Calculations on copper chromium selenide (CuCr4Se8) (F-43m, cubic) with r2SCAN yield a unit cell volume (52 atoms) of 1074 Å³ and a volume per atom of 20.65 Å³.
Calculations on PtC2O4 (P2_1/c, monoclinic) with rev-vdW-DF2 yield a unit cell volume of 177.5 Å³ and a number of atoms in the cell of 14.
With PET-OMat-S (machine-learned potential), we obtain for K2CeAg2S4 (C2/m) a unit cell volume (Z = 2) of 451.8 Å³ and a volume per atom of 25.10 Å³.
With PBEsol, we obtain for Ga6SbPSe4 (C2/m, monoclinic) a unit cell volume (Z = 2) of 490.9 Å³ and a volume per atom of 20.45 Å³.
Calculations on titanium vanadium oxide (Ti3VO8) (Cmmm, orthorhombic) with MACE-MPA-0 (machine-learned potential) yield a unit cell volume (Z = 2) of 255.3 Å³.
With GFN1-xTB (tight binding), we obtain for Al2PAs (R3m, rhombohedral) a unit cell volume (hexagonal axes, 12 atoms) of 257.3 Å³.
Calculations on rubidium zinc mercury fluoride (Rb2ZnHgF6) (Fm-3m, cubic) with HSE12 yield a unit cell volume (40 atoms) of 652.9 Å³ and a volume per atom of 16.32 Å³.
With optPBE-vdW, we obtain for Ga2Al5P4Bi3 (R3m, rhombohedral) a unit cell volume (hexagonal axes, Z = 3) of 1087 Å³.
With TM, we obtain for the Hf-Ag-Cu compound Hf2AgCu (P4mm, tetragonal) a unit cell volume of 70.63 Å³ and a number of atoms in the cell of 4.
Calculations on the Cd-Au-Zn compound CdAu5Zn2 (I4/mmm, tetragonal) with PBEsol yield a unit cell volume of 266.4 Å³ and a number of formula units Z of 2.
With r²SCAN+rVV10, we obtain for Cu2ZnI2Cl4 (P2) a unit cell volume of 282.6 Å³ and a number of atoms in the cell of 9.
Calculations on the Sr-Cd-In-Ga compound SrCdInGa2 (I-4m2, tetragonal) with r2SCAN yield a unit cell volume of 237.5 Å³ and a number of formula units Z of 2.